When monoclinic Sc4Ta2In3C3 (space group C2/c) is calculated with r²SCAN, the avg. Bader vol. (Sc) is 10.9 Å3, the avg. Bader vol. (Ta) is 16.1 Å3, the avg. Bader vol. (In) is 28.8 Å3 and the avg. Bader vol. (C) is 15.0 Å3.

We ran r²SCAN on orthorhombic Ti4Pt3Cu4 (space group Immm) and found that its avg. Bader vol. (Ti) is 9.8 Å3, its avg. Bader vol. (Pt) is 20.6 Å3 and its avg. Bader vol. (Cu) is 13.5 Å3.

We ran r²SCAN on cubic TiMnRhIr (space group F-43m) and found that its avg. Bader vol. (Ti) is 8.8 Å3, its avg. Bader vol. (Mn) is 10.2 Å3, its avg. Bader vol. (Rh) is 17.6 Å3 and its avg. Bader vol. (Ir) is 20.9 Å3.

When monoclinic SrFeF5 (space group Cm) is calculated with r²SCAN+U, the avg. Bader vol. (Sr) is 17.4 Å3, the avg. Bader vol. (Fe) is 7.3 Å3 and the avg. Bader vol. (F) is 15.3 Å3.

We ran r²SCAN+rVV10 on triclinic C8H8NO9Pr (space group P-1) and found that its avg. Bader vol. (N) is 13.8 Å3, its avg. Bader vol. (H) is 3.3 Å3, its avg. Bader vol. (Pr) is 16.3 Å3, its avg. Bader vol. (C) is 7.6 Å3 and its avg. Bader vol. (O) is 15.2 Å3.

We ran r²SCAN on monoclinic TiPd3Pt6 (space group P21/m) and found that its avg. Bader vol. (Ti) is 8.5 Å3, its avg. Bader vol. (Pd) is 14.3 Å3 and its avg. Bader vol. (Pt) is 16.7 Å3.

When HgZnSeS (space group R3m) is calculated with r²SCAN+rVV10, the avg. Bader vol. (Hg) is 24.9 Å3, the avg. Bader vol. (Zn) is 14.5 Å3, the avg. Bader vol. (Se) is 31.0 Å3 and the avg. Bader vol. (S) is 25.3 Å3.

We ran r²SCAN on orthorhombic La3Rh2Ge3 (space group Cmcm) and found that its avg. Bader vol. (La) is 23.1 Å3, its avg. Bader vol. (Rh) is 22.5 Å3 and its avg. Bader vol. (Ge) is 23.3 Å3.